Computed values

V2O3(SeO4)2 [C2/c, #15], vanadium-site Si by HSE => triple donor level (3+/2+) above Ev 0.48 eV, triple donor level (3+/2+) below Ec 3.25 eV, double donor level (2+/1+) above Ev 1.77 eV, double donor level (2+/1+) below Ec 1.96 eV, donor level (1+/0) above Ev 1.91 eV, donor level (1+/0) below Ec 1.83 eV
Na4YPu3S8 [R-3m, #166] by r²SCAN => Nv at 300 K 1.7e+21 cm⁻³, energy separation to the next valence band of the same spin 0.00 eV, energy offset to the valence-band maximum of the other spin channel 1.79 eV
ScAgSn [P-62m, #189] by r²SCAN with spin–orbit coupling (remark: The undoped crystal's own electrons and holes change the coefficient by 10 μV/K or more up to 10²¹ per cm³ at 300 K, up to 10²¹ at 600 K and up to 10²¹ at 900 K, and the second set's often at heavier doping and lower temperature too. Those values, of which some even have their sign reversed, hang on the overlap, and on giving electrons and holes the same relaxation time. r2SCAN can close a real gap. HSE06 gives these bands no gap) => intrinsic conductivity per unit relaxation time (σ/τ) at T = 300 K 48 ×10¹⁸ per Ω m s, intrinsic conductivity per unit relaxation time (σ/τ) at T = 600 K 49 ×10¹⁸ per Ω m s, intrinsic conductivity per unit relaxation time (σ/τ) at T = 900 K 52 ×10¹⁸ per Ω m s
Ga2SeS2 [Imm2, #44], holes by r²SCAN with spin–orbit coupling (remark: The undoped crystal's own electrons and holes change the coefficient by 10 μV/K or more up to 10¹⁸ per cm³ at 900 K, and the second set's often at heavier doping and lower temperature too. Those values hang on the gap, and on giving electrons and holes the same relaxation time. r2SCAN usually makes a gap too narrow. HSE06 gives these bands a gap of 1.66 eV) => absolute Seebeck coefficient S(T = 300 K) at doping level N = 1e+18 cm⁻³ 551 uV/K, absolute Seebeck coefficient S(T = 300 K) at doping level N = 1e+19 cm⁻³ 354 uV/K, absolute Seebeck coefficient S(T = 300 K) at doping level N = 1e+20 cm⁻³ 172 uV/K, absolute Seebeck coefficient S(T = 300 K) at doping level N = 1e+21 cm⁻³ 57 uV/K
Na3SrB5O10 [P-1, #2] by r²SCAN => 44 component of the elastic stiffness tensor in Voigt notation 27.5 GPa, 55 component of the elastic stiffness tensor in Voigt notation 33.8 GPa, 66 component of the elastic stiffness tensor in Voigt notation 21.4 GPa, 14 component of the elastic stiffness tensor in Voigt notation 7.0 GPa, 15 component of the elastic stiffness tensor in Voigt notation -0.2 GPa, 16 component of the elastic stiffness tensor in Voigt notation 11.8 GPa
ZnIrH6 [R-3, #148] by SevenNet-l3i5 (machine-learned potential) (remark: doubtful: it relaxed to a cell whose proportions differ from the given one's by over 8%) => isotropic shear modulus μ (Hill approximation) 16.37 GPa, Hill Young's modulus EH 41.25 GPa, elastic stiffness c11 50.72 GPa, elastic stiffness c12 16.07 GPa, elastic stiffness c13 17.10 GPa, elastic stiffness c33 56.37 GPa
SrAuGa6 [P4/mmm] by r²SCAN => Au 5d orbital occupancy per atom 9.5, EF-referenced center of mass of the occupied Au 5d partial DOS -5.74 eV, Ga 4s orbital occupancy per atom 1.1, EF-referenced center of mass of the occupied Ga 4s partial DOS -6.57 eV, Ga 4p orbital occupancy per atom 2.2, EF-referenced center of mass of the occupied Ga 4p partial DOS -3.54 eV
Hg2ZnTe3 [Cc, #9] by HSE => calculated min. direct gap 0.66 eV, calculated band gap including spin-orbit coupling 0.36 eV, calculated spin-orbit-corrected direct band-gap energy 0.36 eV
Tl3Mn2HfTe6 [C2/m] by r²SCAN+rVV10 => calculated band gap including spin-orbit coupling 0.00 eV
VRuGe [P-6m2, #187], lattice parameters set to NbRuGe values by PET-MAD-S 1.6 (machine-learned potential) => lowest zone-center optical phonon frequency (negative if imaginary) -83.52 cm⁻¹
ordered AgInSe0.5S1.5 [C2, #5], Ag-on-In antisite defect by r²SCAN+rVV10 with HSE06 band edges (remark: further charges may be stable) => number of unpaired spins in charge state 0 2, number of unpaired spins in charge state -1 1, number of unpaired spins in charge state -2 0.00
AlN, Ga–H complex (Ga_Al–H_i) by r²SCAN => transition level (1+/1-) above Ev 2.60 eV
1L-WSSe/1L-PbI2 by r²SCAN+rVV10 with HSE06 band edges (remark: this method failed a lab check: barrier for holes) => valence band offset (PbI2 relative to WSSe) -1.573 eV
Ti4Cu2N [Fd-3m, #227] by r²SCAN => titanium 3d density of states at the Fermi energy per eV per titanium atom 0.80, copper 3d density of states at the Fermi energy per eV per copper atom 0.11, nitrogen 2p density of states at the Fermi energy per eV per nitrogen atom 0.037
Zn3In2Te6 [R3] by r²SCAN => modulus of rigidity 19 GPa, E 48 GPa
Co3Ni2Ir3 [C2/m, #12] by r²SCAN => worst-axis ρ0λ 10.6 ×10⁻¹⁶ Ω m², spin polarization P of the electric current 13 %